First-principles data

A Pb interstitial (Pb_i) in octalithium plumbate [R-3, #148] was studied in hybrid DFT (HSE06) (remark: further charges may be stable), where its transition level above valence band (+4/+2) equals 1.47 eV and its transition level below conduction band (+4/+2) equals 2.61 eV. A F atom occupying an O lattice site (F_O) in barium indate [Ima2, #46] (direct coordinates 0.01 0.75 0.25, Wyckoff symbol 8c) was studied in r²SCAN with HSE06 band edges (remark: further charges may be stable), where its transition level above valence band (+1/0) equals 2.17 eV and its transition level below conduction band (+1/0) equals 0.02 eV. A N atom occupying a Se lattice site (N_Se) in 2H-tungsten diselenide was studied in DFT (r2SCAN), where its transition level above valence band (0/-1) equals 0.23 eV. Within r²SCAN with HSE06 band edges, a Mn atom occupying an Al lattice site (Mn_Al) in defect chalcopyrite Al2HgSe4 (direct coordinates 0 0.5 0.25, Wyckoff symbol 2c) (remark: further charges may be stable) is found to have a transition level above valence band (+2/+1) of 0.26 eV, a transition level below conduction band (+2/+1) of 2.15 eV, a transition level above valence band (+1/0) of 0.56 eV, a transition level below conduction band (+1/0) of 1.85 eV, a transition level above valence band (0/-1) of 0.94 eV and a transition level below conduction band (0/-1) of 1.47 eV. Within hybrid DFT (HSE06), a Cl interstitial (Cl_i) in DyNa3Cl6 [P21/c, #14] (remark: 4f levels left out) is found to have a transition level above valence band (+1/-1) of 1.81 eV and a transition level below conduction band (+1/-1) of 4.95 eV. Within hybrid DFT (HSE06), a F atom occupying an O lattice site (F_O) in calcium metagermanate [P-1, #2] (Wyckoff site 2i, x = 0.36, y = 0.88, z = 0.62) is found to have a transition level above valence band (+1/-1) of 3.81 eV and a transition level below conduction band (+1/-1) of 1.42 eV. C on O's site in Li3SbO4 [P2/c] (site 4g at 0.28 0.4 0.51) was studied in r²SCAN with HSE06 band edges (remark: further charges may be stable), where its transition level above valence band (+4/+2) equals 2.23 eV and its transition level below conduction band (+4/+2) equals 2.91 eV. An In interstitial (In_i) in WIn6O12 [R-3, #148] was studied in DD-RSH-CAM (remark: further charges may be stable), where its transition level above valence band (+3/+2) equals 3.87 eV, its transition level below conduction band (+3/+2) equals 0.82 eV, its transition level above valence band (+2/+1) equals 3.95 eV and its transition level below conduction band (+2/+1) equals 0.74 eV. Within hybrid DFT (HSE06), N on O's site next to a vacancy of Ga in β-Ga2O3 [C2/m] (remark: N_O–v_Ga(-4) may not be converged; N_O–v_Ga can rearrange into a lower defect) is found to have a transition level above valence band (-3/-4) of 3.56 eV and a transition level below conduction band (-3/-4) of 0.63 eV. A Cd monovacancy (V_Cd) in zinc-blende cadmium selenide was studied in r²SCAN+rVV10 with HSE06 band edges, where its transition level above valence band (-1/-2) equals 0.97 eV and its transition level below conduction band (-1/-2) equals 0.55 eV. Within DFT (r2SCAN), a Cl atom occupying a Te lattice site (Cl_Te) in zinc telluride (remark: the host may rearrange around Cl_Te(-1)) is found to have a transition level above valence band (+1/-1) of 1.45 eV. F on S's site in Ag2ZnSiS4 [Pc] (site 2a at 0.82 0.34 0.72) was studied in hybrid DFT (HSE06), where its transition level above valence band (+1/-1) equals 2.54 eV and its transition level below conduction band (+1/-1) equals 0.41 eV. An O atom occupying a P lattice site (O_P) in ordered Ca3BiAs0.5P0.5 [P21/c, #14] was studied in hybrid DFT (HSE06), where its transition level above valence band (+1/0) equals 1.37 eV and its transition level below conduction band (+1/0) equals 0.00 eV. Within hybrid DFT (HSE06), a F atom occupying an O lattice site (F_O) in tungsten trioxide [Pbcn, #60] (Wyckoff position 8d at (0.22, 0.49, 0.01)) (remark: further charges may be stable) is found to have a transition level above valence band (+1/0) of 2.88 eV and a transition level below conduction band (+1/0) of 0.00 eV. Within hybrid DFT (HSE06), a N atom occupying an O lattice site (N_O) in Ta7BiO19 [P-6c2, #188] (12l Wyckoff site, x = 0.1, y = 0.38, z = 0.06) (remark: further charges may be stable) is found to have a transition level above valence band (+3/+2) of 1.22 eV, a transition level below conduction band (+3/+2) of 3.20 eV, a transition level above valence band (+2/-1) of 1.80 eV and a transition level below conduction band (+2/-1) of 2.61 eV. A Zn atom occupying an In lattice site (Zn_In) in indium oxide [Pbcn, #60] was studied in r²SCAN with HSE06 band edges, where its transition level above valence band (+2/+1) equals 0.64 eV, its transition level above valence band (+1/0) equals 0.95 eV, its transition level below conduction band (+1/0) equals 1.53 eV, its transition level above valence band (0/-1) equals 1.15 eV and its transition level below conduction band (0/-1) equals 1.33 eV. Within hybrid DFT (HSE06), an O monovacancy (V_O) in L-antimony(III) oxyfluoride (remark: further charges may be stable) is found to have a transition level above valence band (+2/0) of 2.45 eV and a transition level below conduction band (+2/0) of 1.74 eV. Within PBE0, the complex formed by a Si atom occupying a B lattice site and a C atom occupying a B lattice site (Si_B–C_B) in c-boron nitride is found to have a transition level above valence band (+2/0) of 4.14 eV. A F monovacancy (V_F) in HfRbF5 [Cmce, #64] (Wyckoff site 16g, x = 0.14, y = 0.21, z = 0.29) was studied in hybrid DFT (HSE06), where its transition level above valence band (+1/0) equals 7.73 eV, its transition level below conduction band (+1/0) equals 1.39 eV, its transition level above valence band (0/-1) equals 8.08 eV and its transition level below conduction band (0/-1) equals 1.03 eV. Within DD-RSH-CAM, an O monovacancy (V_O) in tin(II) oxide carbodiimide [Pccn, #56] (remark: further charges may be stable) is found to have a transition level above valence band (+2/+1) of 0.62 eV, a transition level below conduction band (+2/+1) of 1.86 eV, a transition level above valence band (+1/0) of 0.89 eV and a transition level below conduction band (+1/0) of 1.58 eV. An O interstitial (O_i) in delta′-strontium metasilicate was studied in hybrid DFT (HSE06) (remark: further charges may be stable), where its transition level above valence band (0/-1) equals 2.94 eV, its transition level below conduction band (0/-1) equals 3.57 eV, its transition level above valence band (-1/-2) equals 3.07 eV and its transition level below conduction band (-1/-2) equals 3.44 eV. Within hybrid DFT (HSE06), a B monovacancy (V_B) in cristobalite-type boron arsenate (remark: further charges may be stable) is found to have a transition level above valence band (-1/-2) of 3.93 eV, a transition level below conduction band (-1/-2) of 2.93 eV, a transition level above valence band (-2/-3) of 4.47 eV and a transition level below conduction band (-2/-3) of 2.39 eV. Within r²SCAN with HSE06 band edges, Mg on Ga's site in Ca5Ga6O14 [Cmc21] (site 8b at 0.24 0.1 0.27) is found to have a transition level above valence band (0/-1) of 1.51 eV and a transition level below conduction band (0/-1) of 3.39 eV. Within DFT (r2SCAN), the complex formed by a N atom occupying an O lattice site and a B atom occupying a Si lattice site (N_O–B_Si) in zircon-type hafnium silicate (remark: B_Si–N_O(+1) has rearranged away from the named sites) is found to have a transition level above valence band (+3/+1) of 0.86 eV and a transition level above valence band (+1/-1) of 1.64 eV.